HSE06+D3 run on BeCN₂ (No. 160) finished: magnetic moment = 0.00 μB/formula unit